First-principles data

We ran r2SCAN+rVV10 on Ba₂Bi₂O₂Se₃ (C2/m) and found that its highest phonon frequency is 569 cm-1, its highest longitudinal phonon frequency at gamma is 569 cm-1, its mean phonon frequency is 157 cm-1, its Debye temperature of the mean phonon frequency is 302 K, its widest phonon gap is 168 cm-1 and its zero point energy is 29.3 meV/atom.
When AgAsSSe (Pm) is calculated with r2SCAN (remark: may be too low, without LO-TO splitting), the highest phonon frequency is 412 cm-1.
When bilayer nickelate La₃Ni₂O₆ is calculated with r2SCAN+U (remark: may be too low, without LO-TO splitting), the highest phonon frequency is 601 cm-1.
When Na4MgSi2Se6 (C2) is calculated with r2SCAN, the highest phonon frequency is 534 cm-1, the mean phonon frequency is 174 cm-1, the Debye temperature of the mean phonon frequency is 334 K, the widest phonon gap is 98 cm-1, the zero point energy is 32.4 meV/atom and the isochoric specific heat at 298 K is 0.465 J/(g K).